chalcopyrite ZnGeAs₂ by HSE06 => unit-cell volume (Z = 4) 364.5 Å³
CuGaSeTe [Cm] by PBEsol => unit cell volume 491.7 Å³, number of atoms in the cell 24
PdNiSi [P4/nmm] by PBEsol => volume of the unit cell 74.53 Å³, number of atoms in the cell 6
ZnSiN2 [R3m] by SevenNet-l3i5 (machine-learned potential) => cell volume (hexagonal axes, 12 atoms) 128.6 Å³
CuInTe2 [I-42d] by r2SCAN+rVV10 => volume of the conventional unit cell (16 atoms) 477.8 Å³
copper silver bromide (CuAgBr₂) [P-4m2] by AM05 => conventional cell volume (Z = 1) 104.5 Å³
hafnium titanium vanadium silicide (HfTiV₂Si₄) [Pm] by PET-OMat-S (machine-learned potential) => conventional cell volume 117.2 Å³, number of atoms in the cell 8, volume per atom 14.65 Å³
La2InSn9 [P4/mmm] by r2SCAN => volume of the unit cell 330.5 Å³, number of atoms in the cell 12